AuNiSr$_2$N (space group P4/mmm) by PET-OMat-S (machine-learned potential) (remark: without LO-TO splitting) -> maximum zone-center phonon frequency (no LO-TO splitting) 716 cm⁻¹
L12 MgPt$_3$ by HSE06 -> lowest zone-center optical phonon frequency (negative if imaginary) 120.7 cm⁻¹
C$_{14}$H$_{20}$N$_2$O$_4$ (space group C2/c) by r2SCAN+rVV10 -> electron density-of-states effective mass 5.8 mₑ, conduction-band effective DOS at room temperature 3.5e+20 per cm³, CB1–CB2 separation 0.00 eV, hole effective mass m$_h$* 15 mₑ, hole density-of-states effective mass 13 mₑ, valence-band effective DOS at room temperature 1.1e+21 per cm³
HfScN (space group P$\bar{6}$m2) by r2SCAN-L -> mean density of states in a window of roughly ±0.2 eV centred on E$_F$ 0.396 states/eV per atom
kröhnkite-type Na$_2$Cd(SO$_4$)$_2$·2H$_2$O by r2SCAN -> average volume of sodium atoms by Bader partitioning 8.7 Å3, average volume of cadmium atoms by Bader partitioning 14.4 Å3, average volume of hydrogen atoms by Bader partitioning 1.6 Å3, average volume of sulfur atoms by Bader partitioning 3.5 Å3, average volume of oxygen atoms by Bader partitioning 15.8 Å3
SnTiLu (space group P4/nmm) by r2SCAN+SOC -> formation energy per atom -0.57 eV per atom
Ga$_2$Bi$_2$Te$_5$ (space group P$\bar{3}$m1) by r2SCAN+rVV10 -> mass density 7.24 g/cm3, formation energy with respect to competing phases 134 meV per atom, E$_{coh}$ per atom 2.81 eV per atom, density of states at the Fermi level 0.36 per eV per atom
Ce$_3$SiN$_5$ (space group I4/mcm) by r2SCAN -> density of states at the Fermi level 0.44 per eV per atom
InSc$_3$ (space group Pmmn) by r2SCAN -> In magnetic moment -0.06 μ_B
Pd$_7$Tb$_3$P$_4$ (space group C2/m) by r2SCAN -> formation energy per atom -1.08 eV per atom
dititanium trioxide (space group P$\bar{1}$) by r2SCAN+U -> elastic stiffness constant C$_{44}$ 76.9 GPa, elastic stiffness constant C$_{55}$ 92.0 GPa, elastic stiffness constant C$_{66}$ 88.8 GPa, elastic stiffness constant C$_{14}$ -5.9 GPa, elastic stiffness constant C$_{15}$ 12.8 GPa, elastic stiffness constant C$_{16}$ 12.4 GPa
AuCu$_3$Pd$_2$ (space group Cmmm) by r2SCAN -> n(Pd 4d) per atom summed over filled states 9.5, Pd 4d-band center vs. E$_F$ (occupied states) -2.54 eV, n(Cu 3d) per atom summed over filled states 9.8, Cu 3d-band center vs. E$_F$ (occupied states) -2.16 eV, n(Au 5d) per atom summed over filled states 9.7, Au 5d-band center vs. E$_F$ (occupied states) -4.64 eV
Li8PbO6 (space group R-3) by r2SCAN -> hull distance 0.0 meV per atom, E$_{coh}$ per atom 4.01 eV per atom, mass density 4.33 g/cm3, SOC-corrected formation energy -1.830 eV per atom
Ge/GaAs on Ge(110) by HSE06 with spin–orbit coupling (remark: this method failed a lab check: barrier for electrons) -> CBO (GaAs relative to Ge) 0.008 eV; vs experiment: the interface of GaAs with Ge: conduction band offset = 0.15 eV (in size, 298 K, non-degenerate p-type Ge on non-degenerate GaAs, approximate, derived from built-in voltages)
Zn$_2$MgTe$_3$ (space group Cc), N dopant on a Te site (NTe), 4a (0.37, 0.41, 0.11), allowed μ$_i$ giving the lowest defect ΔH$_f$ by r2SCAN+rVV10 with HSE06 band edges -> formation energy (E$_F$ = E$_g$/2) 1.25 eV
AuCu$_5$Ge$_2$ (space group I4/mmm) by r2SCAN -> interband ε$_2$ at 3 eV 11, interband ε$_2$ at 5 eV 6.6